Task: estimate the DFT (PBEsol) result for Cd4SnSe5 in I4/mmm.
Answer: density of states within about 0.2 eV of the Fermi energy 0.192 states/eV per atom

Q: What does vdW-DF3-opt1 give for BaCuGaSi2 in I-4m2?
A: The density of states within about 0.2 eV of the Fermi energy is 0.222 states/eV per atom.

Q: What does DFT (PBEsol) give for tetragonal CrB in I41/amd (at 15 GPa)?
A: The density of states within about 0.2 eV of the Fermi energy is 0.492 states/eV per atom.

Q: What does HSE06+D3(BJ) give for AsS2 in P-3m1?
A: The density of states within about 0.2 eV of the Fermi energy is 0.303 states/eV per atom, the mean Fermi speed is 7.059 10⁵ m/s and the relative energy E_rel (reference: C2/m structure) is 116.2 meV/atom.

Task: estimate the DFT (PBEsol) result for the (101) facet of HfSb2 in I4/mcm (d_slab = 9.0 Å).
Answer: density of states within about 0.2 eV of the Fermi energy 0.390 states/eV per atom

Task: estimate the DFT (PBEsol) result for YNi3Cu2 in P6/mmm (+1.5% biaxial strain in the (0001) plane, other dimensions held).
Answer: density of states within about 0.2 eV of the Fermi energy 0.716 states/eV per atom, E(ε) − E(0) 6.388 meV/atom and mean in-plane stress σ∥ (positive = tensile) 4.867 GPa

Task: estimate the MS-B86bl result for CePdCd in P-62m.
Answer: density of states within about 0.2 eV of the Fermi energy 1.737 states/eV per atom, degree of spin polarisation around EF 57.19 % and maximum site-projected spin moment 0.753 μ_B

Task: estimate the DFT (PBEsol) result for Nb3Mo3Ni2 in P4mm.
Answer: density of states within about 0.2 eV of the Fermi energy 0.944 states/eV per atom, VRH shear modulus G 74.86 GPa, Hill-averaged Young's modulus 201.6 GPa, c11 331.5 GPa, c12 133.9 GPa and c13 184.8 GPa

Task: estimate the MS-PBEl result for TiTaAl6 in P4/mmm.
Answer: density of states within about 0.2 eV of the Fermi energy 0.274 states/eV per atom

Q: What does HISS give for ScB2C in Pmma?
A: The density of states within about 0.2 eV of the Fermi energy is 0.199 states/eV per atom.

Q: What does LDA+SOC give for the (100) surface of Fe2NiGa in I4/mmm (3.5 Å film)?
A: The density of states within about 0.2 eV of the Fermi energy is 1.082 states/eV per atom, the maximum site-projected spin moment is 2.379 μ_B and the largest orbital moment magnitude on any atom is 0.060 μ_B.

Q: What does hybrid DFT (HSE06) give for MgLaCd2 in Fm-3m?
A: The density of states within about 0.2 eV of the Fermi energy is 0.392 states/eV per atom and the mean Fermi speed is 7.210 10⁵ m/s.

Task: estimate the DFT (r2SCAN) result for YScSe2 in P-3m1.
Answer: density of states within about 0.2 eV of the Fermi energy 0.583 states/eV per atom and mean Fermi speed 4.038 10⁵ m/s

Task: estimate the BEEF-vdW result for In2AlAsSb2 in F222 (+2% axial strain in the [001] direction).
Answer: density of states within about 0.2 eV of the Fermi energy 0.411 states/eV per atom

Q: What does r2SCAN+SOC give for VTaC in P21/m (constrained to the TiTaC lattice)?
A: The density of states within about 0.2 eV of the Fermi energy is 0.372 states/eV per atom.

Q: What does WC give for Ag2CoAl3 in P4/mmm?
A: The density of states within about 0.2 eV of the Fermi energy is 0.343 states/eV per atom, the degree of spin polarisation around EF is -23.49 % and the maximum site-projected spin moment is 0.515 μ_B.

Q: What does HSEsol give for RhCuTe4 in P2/m (+0.8% axial strain in the [100] direction)?
A: The density of states within about 0.2 eV of the Fermi energy is 0.238 states/eV per atom.

Q: What does mBEEF give for CoNi2 in I4/mmm?
A: The density of states within about 0.2 eV of the Fermi energy is 0.741 states/eV per atom, the mean Fermi speed is 4.049 10⁵ m/s, the degree of spin polarisation around EF is -60.04 % and the maximum site-projected spin moment is 1.918 μ_B.

Q: What does rVV10 give for VPtSSe3 in Pm?
A: The density of states within about 0.2 eV of the Fermi energy is 0.313 states/eV per atom, the degree of spin polarisation around EF is 57.98 %, the VRH shear modulus G is 23.93 GPa, the Hill-averaged Young's modulus is 61.00 GPa, the maximum site-projected spin moment is 1.026 μ_B and the isotropic Poisson ratio (VRH) is 0.275.

Q: What does BLYP give for Hf4Ir in Ibam?
A: The density of states within about 0.2 eV of the Fermi energy is 1.193 states/eV per atom.

Q: What does hybrid DFT (HSE06) give for CoGaAl in P42/mmc?
A: The density of states within about 0.2 eV of the Fermi energy is 0.317 states/eV per atom.

Q: What does vdW-DF give for CoNi3Pd2 in P2/m?
A: The density of states within about 0.2 eV of the Fermi energy is 1.333 states/eV per atom, the degree of spin polarisation around EF is -77.48 % and the maximum site-projected spin moment is 1.828 μ_B.

Task: estimate the r2SCAN+rVV10 result for Ag7Au in C2/m.
Answer: density of states within about 0.2 eV of the Fermi energy 0.232 states/eV per atom

Q: What does r2SCAN-L give for LaCu2Ga in R-3m?
A: The density of states within about 0.2 eV of the Fermi energy is 0.740 states/eV per atom and the mean Fermi speed is 3.966 10⁵ m/s.

Task: estimate the DFT-LDA result for FeIr3Ni2 in Cmmm (constrained to the FeCo3Ni2 lattice).
Answer: density of states within about 0.2 eV of the Fermi energy 1.044 states/eV per atom, degree of spin polarisation around EF -3.43 % and maximum site-projected spin moment 1.520 μ_B

Q: What does rSCAN give for MgHfPtZn in F-43m (ε_biax = +0.75% in the (001) plane)?
A: The density of states within about 0.2 eV of the Fermi energy is 0.434 states/eV per atom and the mean Fermi speed is 4.560 10⁵ m/s.

Task: estimate the DFT-LDA result for the (100) surface of LaCoSi3 in I4mm (8.3 Å film).
Answer: density of states within about 0.2 eV of the Fermi energy 0.531 states/eV per atom

Task: estimate the DFT (PBEsol) result for Sc4PdNi3 in R-3m (-2% biaxial strain in the (0001) plane).
Answer: density of states within about 0.2 eV of the Fermi energy 0.668 states/eV per atom, E(ε) − E(0) 8.224 meV/atom and mean in-plane stress σ∥ (positive = tensile) -4.132 GPa

Q: What does DFT (r2SCAN) give for the (10-10) facet of SrCaF2 in R-3m (d_slab = 11.8 Å)?
A: The density of states within about 0.2 eV of the Fermi energy is 0.301 states/eV per atom.

Task: estimate the DFT (r2SCAN) result for Au3Ag in Pmm2 (remark: doubtful).
Answer: density of states within about 0.2 eV of the Fermi energy 0.298 states/eV per atom

Q: What does mBEEF give for Ta2W3Ni in R-3m?
A: The density of states within about 0.2 eV of the Fermi energy is 1.235 states/eV per atom.

Task: estimate the r2SCAN+rVV10 result for the (11-20) facet of La2NiCuGe2 in P-6m2 (d_slab = 6.2 Å).
Answer: density of states within about 0.2 eV of the Fermi energy 0.805 states/eV per atom